Li4RhNbO6 in C2, #5 by DFT-r2SCAN → E_f -2.21 eV/atom
Sr3Pd2Sb4 in C2/m by r²SCAN+rVV10 → L* value 71, CIELAB red-green coordinate a* 2, CIELAB b* 1, C* 2
CaS(100) on top of Ca2Ge(001) by r²SCAN+rVV10 → work of separation per unit area 0.779 J/m2, minimum distance across the interface d_min 2.79 Å, interface dipole potential step ΔV -0.302 eV
ZnNiMnF6 in P-31c, #163 by r²SCAN+U → conduction-band effective mass 0.49 m₀
CdS in R3m, electrons by HSE06+SOC → 600 K Seebeck coefficient when doped to 1e+18 carriers per cubic centimeter -361 μV/K, 600 K Seebeck coefficient when doped to 1e+19 carriers per cubic centimeter -177 μV/K, 600 K Seebeck coefficient when doped to 1e+20 carriers per cubic centimeter -54 μV/K
two-layer pseudowollastonite (CaSiO3) in C2/c, +1% biaxial strain in the (001) plane by evGW0@r²SCAN → calculated E_g (direct) 7.625 eV
SrPdSb in P-6m2 by DFT-PBEsol → lowest zone-center optical phonon frequency (negative if imaginary) 89.15 cm⁻¹
La2ScCrS6 in P21/c, (010) surface, ending in S over S and La by DFT-r2SCAN → vertical relaxation of surface sulfur (negative towards the centre of the slab) -0.22 Å
Y4CoGa12 in Im-3m, #229, interstitial boron (B_i) by DFT-r2SCAN → volume change on inserting one B atom 8.2 Å³, change in total magnetic moment of the cell on adding one B atom 0.00 μB
CaPdAgGe2 in I-4m2 by DFT-r2SCAN → size of the Pd NMR quadrupolar coupling C_Q 25.3 MHz, frequency of the uppermost Pd NQR line 7.58 MHz, V_zz at the Ag nucleus 2.22 ×10²¹ V/m², EFG asymmetry parameter η at the Ag site 0.00, V_zz at the Ge nucleus 3.62 ×10²¹ V/m², EFG asymmetry parameter η at the Ge site 0.10
Ag2CdSiTe2Se2 in C2, P on Si's site by r²SCAN+rVV10 with HSE06 band edges (remark: further charges may be stable) → ZPL energy for hole capture by the -1 charge state 0.87 eV, relaxation energy E_rel (hole capture, initial charge -1) 0.36 eV, emission peak energy for radiative hole capture in charge state -1 0.51 eV, emission FWHM at 300 K for hole capture in charge state -1 0.32 eV
Rh3Ge2 in Cmcm by DFT-r2SCAN → product of resistivity and electron mean free path along the least favourable axis 35.6 ×10⁻¹⁶ Ω m²